| compound | space group | functional | ε$_1$ at 633 nm | imaginary permittivity ε″ at 633 nm |
|---|---|---|---|---|
| Y2MgRu5B2 | P4/mbm | r2SCAN meta-GGA | -7.3 | 14 |
| LaSbAs2 | Cm | r²SCAN+rVV10 | 12 | 19 |
| AlInPd$_2$ | P4/mmm | r2SCAN meta-GGA | -2.0 | 7.8 |
| As$_3$CaNi$_4$ | P4/mmm | r2SCAN meta-GGA | -2.0 | 12 |
| In$_3$Np | Pm$\bar{3}$m | r2SCAN meta-GGA | -12 | 29 |
| AuNb$_2$S$_4$Sn | P$\bar{3}$m1 | r2SCAN meta-GGA | 6.2 | 14 |
| LaAuGa3 | I-4m2 | r2SCAN meta-GGA | 3.0 | 31 |
| AlRuSc$_4$ | F$\bar{4}$3m | r2SCAN meta-GGA | 2.5 | 23 |
| Ge$_4$TiY | Amm2 | r2SCAN meta-GGA | 5.7 | 21 |
| Bi$_2$GePd$_8$ | C2/m | r2SCAN meta-GGA | -6.0 | 19 |
| Cu$_5$Pt$_6$Si | Cmmm | r2SCAN meta-GGA | -4.6 | 20 |
| BMg$_2$Pt$_2$Rh$_4$ | I4/mmm | r2SCAN meta-GGA | -9.0 | 17 |
| GaRhRuSc | Pmmm | r2SCAN meta-GGA | 9.6 | 17 |
| B$_2$O$_6$RhSr | R$\bar{3}$ | r2SCAN meta-GGA | 4.7 | 0.97 |
| Ca3Cu2Zn3 | Cmcm | r2SCAN meta-GGA | -12 | 13 |
| AlPd$_{12}$Sc$_3$ | P4/mmm | r2SCAN meta-GGA | 17 | 26 |
| HfPd2Zn | I4/mmm | r2SCAN meta-GGA | 5.0 | 22 |
| Ca$_3$GaMg | Pm$\bar{3}$m | r2SCAN meta-GGA | -6.4 | 6.2 |
| Bi$_2$LaNi$_2$ | P4/nmm | r2SCAN meta-GGA | 1.1 | 17 |
| NiP$_2$Ti$_6$ | P$\bar{6}$2m | r2SCAN meta-GGA | -0.40 | 24 |
| GaLa$_2$P$_3$Rh$_4$ | P$\bar{4}$m2 | r2SCAN meta-GGA | -0.33 | 15 |
| Cu$_4$PdPt$_{15}$ | P4/mmm | r2SCAN meta-GGA | -20 | 22 |
| CoRhTi$_2$ | P4/mmm | r2SCAN meta-GGA | 10 | 18 |
| Ba2SrSn2Sb4 | C2/m | r²SCAN+rVV10 | 10 | 13 |